First-principles data

C18H14CuN8O8S2 (P-1) was studied in r²SCAN+rVV10, where its opposite-spin valence band edge below the VBM equals 0.00 eV and its opposite-spin conduction band edge above the CBM equals 0.27 eV.
Within r²SCAN + SOC, Ca4P2O (No. 139) is found to have an intrinsic conductivity normalised by the relaxation time τ at 900 K of 0.00027 ×10¹⁸ per Ω m s.